First-principles data

| formula | space group | method | result |
|---|---|---|---|
| Ag2Au2TeSe | Cmm2, #35 | rVV10 | cell volume V 319.3 Å³; number of formula units Z 2 |
| Y4AgHg2Ga | R-3m, #166 | PBEsol | cell volume (hexagonal axes) 568.3 Å³; number of atoms in the cell 24; volume per atom 23.68 Å³ |
| CdZn2S3 | P3m1, #156 | MACE-MPA-0 (machine-learned potential) | cell volume 132.6 Å³; number of formula units Z 1 |
| YVPt6 | P4/mmm, #123 | r2SCAN | unit cell volume (Z = 1) 127.9 Å³ |
| CoPd3 | P6_3/mmc, #194 | PBEsol | unit cell volume (8 atoms) 110.1 Å³ |
| ScAl3N4 | Cm, #8 | r2SCAN | volume of the conventional unit cell 181.6 Å³; number of formula units Z 2; volume per atom 11.35 Å³ |
| silicon carbide | Imm2, #44 | PET-MAD-S 1.6 (machine-learned potential) | conventional cell volume 89.83 Å³; number of atoms in the cell 8; volume per atom 11.23 Å³ |
| Ta3NbPt4Si4 | Pm | r2SCAN | unit cell volume 181.6 Å³; number of formula units Z 1 |
| LaTaN2O | Pmc2_1, #26 | PBEsol | volume of the conventional unit cell (10 atoms) 130.8 Å³ |
| Au8SnSi | P-42m, #111 | WC | volume of the unit cell 194.2 Å³; number of formula units Z 1; volume per atom 19.42 Å³ |
| Co2Ni2Cu | P-3m1 | r2SCAN | unit cell volume (Z = 1) 53.80 Å³ |
| MgPd2Ga | Fm-3m, #225 | MS1 | cell volume V 235.8 Å³; number of atoms in the cell 16 |
| TaWVRu | F-43m, #216 | AM05 | unit-cell volume (Z = 4) 236.8 Å³; volume per atom 14.80 Å³ |
| HfZrMoPt | P4mm, #99 | HSE06 | cell volume 72.87 Å³; number of formula units Z 1 |
| cubic barium titanium oxide | - | r2SCAN | cell volume (5 atoms) 63.89 Å³; volume per atom 12.78 Å³ |
| Pb2AlNbO6 | Fm-3m, #225 | SevenNet-0 (machine-learned potential) | conventional cell volume 501.1 Å³; number of formula units Z 4 |
| Cu2InGaS4 | I-4, #82 | r2SCAN | conventional cell volume 318.0 Å³; number of atoms in the cell 16 |
| NiAs-type molybdenum mononitride | P6_3/mmc, #194 | LDA | unit cell volume (Z = 2) 38.73 Å³ |
| NiPd3Ag | C2/c, #15 | r2SCAN | volume of the conventional unit cell 294.2 Å³; number of atoms in the cell 20 |
| K4PdAs2 | R-3m, #166 | r2SCAN | unit cell volume (hexagonal axes) 754.0 Å³; number of atoms in the cell 21 |
| K2ZnZrO4 | F-43m, #216 | PBEsol+U | volume of the conventional unit cell (Z = 4) 663.2 Å³ |
| MgNiFeSnSe4 | P2_1/m, #11 | r²SCAN+rVV10 | conventional cell volume 708.2 Å³; number of formula units Z 4; volume per atom 22.13 Å³ |
| Au | Fm-3m | LDA | unit cell volume 67.50 Å³; number of atoms in the cell 4 |
| LaZn4Si3 | P4/mmm, #123 | r²SCAN+SOC | unit cell volume 143.1 Å³; number of formula units Z 1 |